Q: What does Boltzmann equation in PET-MAD (on a structure that the potential relaxed and DFT didn't) give for MgNiF6 (P312) (temperature: 300)?
A: The directionally averaged lattice contribution to the thermal conductivity at room temperature (MLFF + BTE) is 7.50 W m⁻¹ K⁻¹, the largest principal value of the lattice thermal conductivity tensor at room temperature (machine learning interatomic potential, phonon BTE) is 9.40 W m⁻¹ K⁻¹, the MLIP-BTE phonon thermal conductivity at room temperature, minimised over all directions is 6.60 W m⁻¹ K⁻¹, the max/min LTC anisotropy at room temperature (MLIP-BTE) is 1.43, the κ$_L$,avg (300 K, isotopically pure, BTE, MLIP) is 7.60 W m⁻¹ K⁻¹ and the average fractional linewidth Γ/ω at room temperature from the phonon BTE with an ML potential is 1.7 %.

Task: estimate the Boltzmann equation in PET-MAD, on a structure that the potential relaxed and DFT didn't result for perovskite InBiO$_3$ (Pna2$_1$) (temperature: 300).
Answer: directionally averaged lattice contribution to the thermal conductivity at room temperature (MLFF + BTE) 3.56 W m⁻¹ K⁻¹, largest principal value of the lattice thermal conductivity tensor at room temperature (machine learning interatomic potential, phonon BTE) 3.88 W m⁻¹ K⁻¹, MLIP-BTE phonon thermal conductivity at room temperature, minimised over all directions 3.28 W m⁻¹ K⁻¹, max/min LTC anisotropy at room temperature (MLIP-BTE) 1.18, κ$_L$,avg (300 K, isotopically pure, BTE, MLIP) 3.56 W m⁻¹ K⁻¹ and average fractional linewidth Γ/ω at room temperature from the phonon BTE with an ML potential 3.7 %